Simulation summary

Task: estimate the Stillinger-Weber (force field) result for Zn₄SSe₃ (Pm, #6).
Answer: energy relative to the Pmn21 order 2.336 meV/atom